Computed values

crystal, method, remark, result
Ba3Nb2O8 (01-12)/PbZrO3 (100), r2SCAN+rVV10 with HSE06 band edges, -, barrier height for holes going from Ba3Nb2O8 to PbZrO3 -0.981 eV; barrier height for electrons going from PbZrO3 to Ba3Nb2O8 1.68 eV
AgAlSe2 (110)/MgGeP2 (110), r2SCAN+rVV10 with dielectric-dependent hybrid r2SCAN band edges, not checked against measurements, barrier height for holes going from AgAlSe2 to MgGeP2 -0.43 eV; barrier height for electrons going from MgGeP2 to AgAlSe2 0.09 eV
P21/m TiS3(001) on P3121 Se(10-10), r2SCAN+rVV10 with HSE06 band edges, -, barrier height for holes going from TiS3 to Se -0.515 eV; barrier height for electrons going from Se to TiS3 -1.00 eV
SnO2 (100)/K2S3 (110), r2SCAN+rVV10 with HSE06 band edges, -, barrier height for holes going from SnO2 to K2S3 -2.90 eV; barrier height for electrons going from K2S3 to SnO2 -2.42 eV
KAuO2 (011)/CrGeTe3 (0001), r2SCAN+rVV10 with HSE06 band edges, -, barrier height for holes going from KAuO2 to CrGeTe3 -0.99 eV; barrier height for electrons going from CrGeTe3 to KAuO2 1.25 eV
BeTe (110)/Si (110), r2SCAN+rVV10, -, barrier height for holes going from BeTe to Si -0.30 eV
Li2AgSb (110)/GaAs (110), r2SCAN+rVV10 with HSE06 band edges, -, barrier height for holes going from Li2AgSb to GaAs 0.937 eV; barrier height for electrons going from GaAs to Li2AgSb 0.296 eV
FeGa3 (001)/Ba3In2O6 (001), r2SCAN+rVV10 with HSE06 band edges, -, barrier height for holes going from FeGa3 to Ba3In2O6 1.50 eV; barrier height for electrons going from Ba3In2O6 to FeGa3 0.30 eV
Ga2AsP (112) [zincblende (110)]/LaRhO3 (100), r2SCAN+rVV10 with HSE06 band edges, -, barrier height for holes going from Ga2AsP to LaRhO3 0.65 eV; barrier height for electrons going from LaRhO3 to Ga2AsP 0.26 eV
KZnF3 (110)/MgGeAs2 (110), r2SCAN+rVV10 with HSE06 band edges, -, barrier height for holes going from KZnF3 to MgGeAs2 -4.01 eV; barrier height for electrons going from MgGeAs2 to KZnF3 0.856 eV
Fm-3m YN(100) on Fm-3m CaS(100), r2SCAN+rVV10 with HSE06 band edges, -, barrier height for holes going from YN to CaS 0.90 eV; barrier height for electrons going from CaS to YN -1.43 eV
Cmc21 Sr2Nb2O7(010) on F-43m InP(100), r2SCAN+rVV10 with HSE06 band edges, -, barrier height for holes going from Sr2Nb2O7 to InP -3.18 eV; barrier height for electrons going from InP to Sr2Nb2O7 -0.509 eV
"Fm-3m NaI(110) on P42/mnm SnO2(110), fit 2", r2SCAN+rVV10 with HSE06 band edges, -, barrier height for holes going from NaI to SnO2 1.83 eV; barrier height for electrons going from SnO2 to NaI 3.45 eV
CaTe (100)/ferroelectric orthorhombic ZrO2 (100), r2SCAN+rVV10 with HSE06 band edges, -, barrier height for holes going from CaTe to ZrO2 3.43 eV; barrier height for electrons going from ZrO2 to CaTe -0.05 eV
Ho2O2Se (01-11)/RbLuS2 (10-11), r2SCAN+rVV10 with HSE06 band edges, 4f levels left out, barrier height for holes going from Ho2O2Se to RbLuS2 0.69 eV; barrier height for electrons going from RbLuS2 to Ho2O2Se 0.42 eV
CaWO4 (101)/KI (100), r2SCAN+rVV10 with HSE06 band edges, -, barrier height for holes going from CaWO4 to KI -1.76 eV; barrier height for electrons going from KI to CaWO4 -0.888 eV